Simulation summary

Calculations on a neutral phosphorus vacancy (VP) in lanthanum pentaphosphate (P2<sub>1</sub>/c) (4e (0.49, 0.0, 0.82), P-rich environment) with r²SCAN yield a unrelaxed formation energy of 15.73 eV. Calculations on rubidium niobium oxide (Rb<sub>4</sub>Nb<sub>19</sub>O<sub>49</sub>) (Immm) with r²SCAN yield a volume of 15 Å³/atom. With N12, we obtain for PtIn2 (Fm-3m) (remark: without LO-TO splitting) a highest zone-center phonon frequency of 140 cm-1. Calculations on nitrogen at the oxygen position (NO) in Mg<sub>2</sub>(BO<sub>3</sub>)F (Pnma) (Wyckoff 4c, x = 0.24, y = 0.25, z = 0.0, in the chemical potential limit that most favors the defect) with r2SCAN with HSE06 band edges yield a formation energy with Fermi level at valence band top (charge 0) of 2.68 eV and a formation energy with Fermi level at valence band top (charge -1) of 5.66 eV. Calculations on RbZnP (P63/mmc) with GGA-PBEsol yield a bulk modulus of 40 GPa. Calculations on Hf<sub>2</sub>SnS<sub>3</sub>Se<sub>3</sub> (R3) with LDA yield a shear modulus (Hill average) of 22.37 GPa, a Young's modulus (Hill average) of 56.81 GPa, an elastic constant C11 of 116.4 GPa, an elastic constant C12 of 40.78 GPa, an elastic constant C13 of 18.47 GPa and an elastic constant C33 of 40.66 GPa. Calculations on Zr<sub>3</sub>NiRh<sub>2</sub>Al<sub>3</sub> intermetallic (P-62m) with r²SCAN yield a unscreened plasma energy of free electrons of 3.33 eV, a least unscreened plasma energy over polarisations of 1.85 eV, a lowest plasmon of 16.61 eV, a sunlight absorbed by an opaque piece of 42 %, a daylight through a 10 nm film of 16 % and a width of hyperbolic range of 0.00 eV. Calculations on arsenic at the selenium position (AsSe) in Se<sub>2</sub>S<sub>7</sub> (C2) with r2SCAN+rVV10, against HSE06's band edges yield a defect's donor level, below the conduction-band bottom of 2.31 eV, a defect's acceptor level, above the valence-band top of 1.70 eV, a defect's deepest level, from the nearer band edge of 1.27 eV, a peak energy of the acceptor's emission of 1.47 eV and a defect's classical barrier to capture of 2.30 eV. Calculations on Sc<sub>2</sub>Cu<sub>3</sub>Ga<sub>4</sub> intermetallic (Cmce) with r²SCAN yield a formation energy of -0.4 eV/atom. With MS-B86bl, we obtain for hafnium cobalt silicide (HfCoSi) (Pnma) ((001) in-plane biaxial strain of +1.2%) a density of states within about 0.4 eV of the Fermi level of 0.654 states/eV per atom. Calculations on ruthenium zinc silicide (Ru<sub>3</sub>ZnSi<sub>2</sub>) (P4/mmm) (under 9 GPa) with GGA-PBEsol yield a volume of 12 Å³/atom. Experimentally, CdP4 (P21/c) has a density of 3.9 g/cm³ (monoclinic). Calculations on CdP4 (P21/c) with r²SCAN yield an energy above hull of 0.0 meV/atom, a cohesive energy of 3.06 eV/atom and a density of 3.79 g/cm³. Calculations on a neutral Br vacancy (next to 3 Ge) in a sheet of PbGe2Br6 (27-atom cell) with HSE yield a theoretical widest gap near the Fermi level of 1.714 eV and a largest spin moment on one atom of 0.195 μB. Calculations on TaNb<sub>3</sub>B<sub>2</sub>C<sub>2</sub> (Cm) with GGA-PBEsol yield a density of states within about 0.4 eV of the Fermi level of 0.362 states/eV per atom and a highest zone-centre vibration of the computed cell of 653.4 cm⁻¹. Calculations on dysprosium orthoferrite (Pnma) with r2SCAN+U yield a hole mass (along a) of 2.5 m_e, a hole mass (along c) of 2.8 m_e and a hole mass (along b) of 3.0 m_e. Calculations on thallium strontium manganese chloride (Tl<sub>2</sub>SrMnCl<sub>6</sub>) (R-3) with r2SCAN+U+rVV10 yield a volume of 28 Å³/atom. Calculations on cesium copper vanadium chloride (Cs<sub>2</sub>CuVCl<sub>6</sub>) (P-3m1) with r2SCAN with spin–orbit coupling yield an orbital moments (spins along c, V) of -0.022 μB, an orbital moments (spins along a, Cu) of 0.049 μB and an orbital moments (spins along a, V) of -0.038 μB. Measurements on MoS2 (P63/mmc) find a density of 5.06 g/cm³ (hexagonal, molybdenite, 288 K). Calculations on molybdenum(IV) sulfide (P6<sub>3</sub>/mmc) with HSE06+D3 yield a theoretical least direct gap of 2.27 eV, a theoretical band gap with spin-orbit coupling of 1.22 eV, a density of 5.33 g/cm³ and an energy above competing phases of -258 meV/atom. Calculations on ZrZn<sub>2</sub>Ga<sub>3</sub> intermetallic (Cmmm) with r²SCAN yield a unscreened plasma energy of free electrons of 4.99 eV, a least unscreened plasma energy over polarisations of 4.50 eV, a lowest plasmon of 14.88 eV, a sunlight absorbed by an opaque piece of 37 %, a daylight through a 10 nm film of 10 % and a width of hyperbolic range of 0.00 eV. Calculations on barium silver phosphide (BaAg<sub>2</sub>P<sub>4</sub>) (Fddd) with r²SCAN yield a resistivity times mean free path along worst axis of 135 ×10⁻¹⁶ Ω m². With r²SCAN, we obtain for zirconium titanium nitride (ZrTi<sub>4</sub>N<sub>4</sub>) (I4/m) a volume of 11 Å³/atom. Calculations on LiMgCuGa intermetallic (F-43m) with r²SCAN yield a net magnetic moment of 0.0 μB/atom. Calculations on calcium gadolinium nickel phosphide (CaGdNi<sub>2</sub>P<sub>2</sub>) (P6<sub>3</sub>/mmc) with r²SCAN yield a quadrupole coupling size (Gd) of 167 MHz, a highest NQR line (Gd) of 83.4 MHz, a field gradient Vzz (Ni) of 4.77 ×10²¹ V/m², a field gradient's asymmetry (Ni) of 0.00, a quadrupole coupling size (Ni) of 18.7 MHz and a highest NQR line (Ni) of 9.34 MHz. With SevenNet-l3i5 (machine-learned potential), we obtain for Ba<sub>3</sub>Zn<sub>2</sub>Sn<sub>4</sub> intermetallic (C2/m) ((001) in-plane biaxial strain of -1%) a volume of 33 Å³/atom. Calculations on Na5NiO2S (P4/mmm) with r²SCAN yield an energy above hull of 19 meV/atom, a cohesive energy of 3.32 eV/atom and a density of 2.39 g/cm³. With r²SCAN, we obtain for cobalt zinc arsenide (Co<sub>6</sub>ZnAs<sub>4</sub>) (P-6m2) a volume of 13 Å³/atom. Calculations on La<sub>2</sub>NiIrB<sub>2</sub>N<sub>2</sub> (P-4m2) with r²SCAN yield a colour CIELAB (L*) of 70, a colour CIELAB (a*) of -6, a colour CIELAB (b*) of 5 and a colour CIELAB (C*) of 7. Calculations on Y<sub>2</sub>ZnCo<sub>3</sub> intermetallic (R-3m) with PET-OMat-S (machine-learned potential) yield a volume of 16 Å³/atom. With LDA, we obtain for yttrium germanide (YGe<sub>2</sub>) (I4/mmm) a lowest optical phonon at the zone centre (negative if imaginary) of 110.3 cm⁻¹. Calculations on beryllium cadmium selenide (BeCdSe<sub>2</sub>) (P-4m2) with r2SCAN+D4 yield a volume of 22 Å³/atom. Calculations on Zr3Zn2O (P4132) with revTPSS yield a net magnetic moment of 0.0 μB/atom. With r2SCAN with HSE06 band edges, we obtain for sulfur at the chlorine position (SCl) in antiperovskite Na<sub>3</sub>OCl (remark: further charges may be stable) a transition level above valence band (0/-1) of 1.35 eV and a transition level below conduction band (0/-1) of 2.23 eV.